DFT results

We ran r2SCAN meta-GGA on Ba12Pt2Ag5 [C2/m] and found that its convex hull distance ΔE_hull is 51 meV atom⁻¹, its E_coh per atom is 2.97 eV atom⁻¹, its electronic DOS g(EF) is 0.68 per eV per atom, its bare Sommerfeld coefficient is 30.4 mJ/(mol K²), its density is 4.96 g/cc and its ΔEf with SOC is -0.319 eV atom⁻¹.
We ran r2SCAN meta-GGA on Sc4CuC2Bi [P-6m2] and found that its convex hull distance ΔE_hull is 85 meV atom⁻¹, its E_coh per atom is 5.25 eV atom⁻¹, its electronic DOS g(EF) is 0.35 per eV per atom, its bare Sommerfeld coefficient is 6.64 mJ/(mol K²), its density is 5.69 g/cc and its ΔEf with SOC is -0.554 eV atom⁻¹.
We ran PBEsol+DMFT on zinc-blende CoN and found that its Sommerfeld coefficient γ is 5.122 mJ/(mol K²).
When Ta3Mo4 [I4/mmm] is calculated with PBEsol+DMFT, the Sommerfeld coefficient γ is 9.065 mJ/(mol K²).
We ran r2SCAN meta-GGA on Sc3Ga4 [I4/mmm] and found that its convex hull distance ΔE_hull is 56 meV atom⁻¹, its E_coh per atom is 3.96 eV atom⁻¹, its electronic DOS g(EF) is 0.60 per eV per atom, its bare Sommerfeld coefficient is 9.87 mJ/(mol K²) and its density is 5.15 g/cc.
We ran r2SCAN meta-GGA on MgPtAsO6 [P-31c] and found that its heat capacity at constant volume (50 K) is 15.3 J/(mol K), its heat capacity at constant volume (100 K) is 51.3 J/(mol K), its heat capacity at constant volume (200 K) is 119.7 J/(mol K), its heat capacity at constant volume (298 K) is 160.2 J/(mol K), its heat capacity at constant volume (600 K) is 204.3 J/(mol K) and its heat capacity at constant volume (1000 K) is 216.9 J/(mol K).
When HfZrN [P3m1] is calculated with a learned potential, harmonic, on a structure that the potential relaxed and DFT didn't, the first phononic band gap edge ratio from a machine-learned interatomic potential (upper/lower, 1 when there is no gap) is 1.75, the zero-point energy from a machine-learned potential is 49.4 meV atom⁻¹ and the vibrational contribution to the entropy at T = 298 K (ML potential) is 76.5 J/(mol K).
When GdScS3 [Pnma] is calculated with r2SCAN meta-GGA, the phonon contribution to the entropy (T = 50 K) is 15.5 J/(mol K), the phonon contribution to the entropy (T = 100 K) is 48.0 J/(mol K), the phonon contribution to the entropy (T = 200 K) is 107.5 J/(mol K), the phonon contribution to the entropy (T = 298 K) is 151.0 J/(mol K), the phonon contribution to the entropy (T = 600 K) is 234.0 J/(mol K) and the phonon contribution to the entropy (T = 1000 K) is 297.0 J/(mol K).
When CdAu2F8 [P4/mcc] is calculated with r2SCAN meta-GGA, the heat capacity at constant volume (50 K) is 66 J/(mol K), the heat capacity at constant volume (100 K) is 131 J/(mol K), the heat capacity at constant volume (200 K) is 199 J/(mol K), the heat capacity at constant volume (298 K) is 231 J/(mol K), the heat capacity at constant volume (600 K) is 261 J/(mol K) and the heat capacity at constant volume (1000 K) is 270 J/(mol K).
We ran PBEsol+DMFT on Ni4Ag [R-3m] and found that its Sommerfeld coefficient γ is 114.35 mJ/(mol K²).
We ran r2SCAN meta-GGA on ZrRh3B [Pm-3m] and found that its convex hull distance ΔE_hull is 36 meV atom⁻¹, its E_coh per atom is 6.44 eV atom⁻¹, its electronic DOS g(EF) is 0.017 per eV per atom, its bare Sommerfeld coefficient is 0.20 mJ/(mol K²) and its density is 9.82 g/cc.
When ThSiTe [I4/mmm] is calculated with r2SCAN+rVV10, the convex hull distance ΔE_hull is 30 meV atom⁻¹, the E_coh per atom is 5.58 eV atom⁻¹, the electronic DOS g(EF) is 0.20 per eV per atom, the bare Sommerfeld coefficient is 1.44 mJ/(mol K²), the density is 8.08 g/cc and the ΔEf with SOC is -1.021 eV atom⁻¹. As measured, ThSiTe (tetragonal, P4/nmm) has a density of 7.97 g/cm³ (powder, directly measured).
When Zr5Si2Bi2 [Cmce] is calculated with r2SCAN meta-GGA, the convex hull distance ΔE_hull is 0.0 meV atom⁻¹, the E_coh per atom is 5.46 eV atom⁻¹, the electronic DOS g(EF) is 0.65 per eV per atom, the bare Sommerfeld coefficient is 13.77 mJ/(mol K²), the density is 7.93 g/cc and the ΔEf with SOC is -0.739 eV atom⁻¹.
We ran r2SCAN meta-GGA on AgAu4Sn [C2/m] and found that its convex hull distance ΔE_hull is 53 meV atom⁻¹, its E_coh per atom is 3.33 eV atom⁻¹, its electronic DOS g(EF) is 0.25 per eV per atom, its bare Sommerfeld coefficient is 3.48 mJ/(mol K²), its density is 15.28 g/cc and its ΔEf with SOC is -0.023 eV atom⁻¹.
When TiWN [I4_1md] is calculated with PBEsol+DMFT, the Sommerfeld coefficient γ is 4.707 mJ/(mol K²).
We ran PBEsol+DMFT on Hf3Zr6Ti3Fe2Se4 [P31m] (at a pressure of 1.5 GPa) and found that its Sommerfeld coefficient γ is 39.82 mJ/(mol K²).
We ran r2SCAN meta-GGA on CaTc2F11 [I4/mcm] and found that its convex hull distance ΔE_hull is 17 meV atom⁻¹, its E_coh per atom is 4.48 eV atom⁻¹, its electronic DOS g(EF) is 0.54 per eV per atom, its bare Sommerfeld coefficient is 17.8 mJ/(mol K²) and its density is 3.67 g/cc.
When HfZr2MoN4 [P3m1] is calculated with PBEsol+DMFT, the Sommerfeld coefficient γ is 10.192 mJ/(mol K²).
We ran r2SCAN+rVV10 on Cd4TeSe2S [I-42m] and found that its heat capacity at constant volume (50 K) is 88.0 J/(mol K), its heat capacity at constant volume (100 K) is 145.6 J/(mol K), its heat capacity at constant volume (200 K) is 181.6 J/(mol K), its heat capacity at constant volume (298 K) is 191.2 J/(mol K), its heat capacity at constant volume (600 K) is 197.6 J/(mol K) and its heat capacity at constant volume (1000 K) is 198.4 J/(mol K).
We ran r2SCAN, harmonic, at constant volume on CsPaO3 [Pm-3m] and found that its lattice specific heat at 298 K in the harmonic approximation (r2SCAN) is 110.0 J/(mol K).
When BaC2O4·2H2O [P2_1/c] is calculated with r2SCAN+rVV10, the heat capacity at constant volume (50 K) is 39 J/(mol K), the heat capacity at constant volume (100 K) is 88 J/(mol K), the heat capacity at constant volume (200 K) is 140 J/(mol K), the heat capacity at constant volume (298 K) is 174 J/(mol K), the heat capacity at constant volume (600 K) is 234 J/(mol K) and the heat capacity at constant volume (1000 K) is 270 J/(mol K).
We ran r2SCAN+rVV10 on NaCdSb [Pnma] and found that its phonon contribution to the entropy (T = 50 K) is 24.3 J/(mol K), its phonon contribution to the entropy (T = 100 K) is 59.4 J/(mol K), its phonon contribution to the entropy (T = 200 K) is 105.9 J/(mol K), its phonon contribution to the entropy (T = 298 K) is 134.4 J/(mol K), its phonon contribution to the entropy (T = 600 K) is 186.3 J/(mol K) and its phonon contribution to the entropy (T = 1000 K) is 224.4 J/(mol K).
We ran PBEsol+DMFT on Ni4Bi2Sb2As3P [P1] and found that its Sommerfeld coefficient γ is 10.30 mJ/(mol K²).
When Ta3TiW4 [Cmmm] is calculated with PBEsol+DMFT, the Sommerfeld coefficient γ is 19.120 mJ/(mol K²).
When MgZn3 [P6_3/mmc] is calculated with r2SCAN meta-GGA, the convex hull distance ΔE_hull is 50 meV atom⁻¹, the E_coh per atom is 1.61 eV atom⁻¹, the electronic DOS g(EF) is 0.25 per eV per atom, the bare Sommerfeld coefficient is 2.36 mJ/(mol K²) and the density is 5.68 g/cc.
When AgNi2VS4 [P-42m] (uniaxial strain ε = +2.4% along [110]) is calculated with PBEsol+DMFT, the Sommerfeld coefficient γ is 60.352 mJ/(mol K²).
When Na2CeS3 [C2/m] is calculated with r2SCAN meta-GGA, the phonon contribution to the entropy (T = 50 K) is 17.4 J/(mol K), the phonon contribution to the entropy (T = 100 K) is 63.0 J/(mol K), the phonon contribution to the entropy (T = 200 K) is 142.2 J/(mol K), the phonon contribution to the entropy (T = 298 K) is 196.8 J/(mol K), the phonon contribution to the entropy (T = 600 K) is 297.6 J/(mol K) and the phonon contribution to the entropy (T = 1000 K) is 373.8 J/(mol K).
When a (11-20) slab of BaCuTeO6 [P312] (thickness t = 7.7 Å) is calculated with PBEsol+DMFT, the Sommerfeld coefficient γ is 20.682 mJ/(mol K²).
When Cs2CaYbAs2 [P-4m2] is calculated with r2SCAN+rVV10, the convex hull distance ΔE_hull is 6 meV atom⁻¹, the E_coh per atom is 3.08 eV atom⁻¹, the electronic DOS g(EF) is 0.22 per eV per atom, the bare Sommerfeld coefficient is 3.06 mJ/(mol K²), the density is 4.85 g/cc and the ΔEf with SOC is -1.051 eV atom⁻¹.
We ran r2SCAN meta-GGA on Ti3Mn2Ga [P4/mmm] and found that its E_coh per atom is 4.17 eV atom⁻¹, its electronic DOS g(EF) is 0.45 per eV per atom, its bare Sommerfeld coefficient is 6.36 mJ/(mol K²) and its density is 6.43 g/cc.
When Tm3Cu4Ge4 [Immm] is calculated with r2SCAN meta-GGA, the convex hull distance ΔE_hull is 0.0 meV atom⁻¹, the electronic DOS g(EF) is 0.19 per eV per atom, the bare Sommerfeld coefficient is 4.8 mJ/(mol K²) and the density is 9.41 g/cc.
We ran PBEsol+DMFT on Zr2MoSb [P4/mmm] and found that its Sommerfeld coefficient γ is 6.056 mJ/(mol K²).